Computed values

crystal	method	volume of the unit cell [Å³]	number of atoms in the cell	volume per atom [Å³]
FeSi-type AlPd	LDA	111.5	8	13.94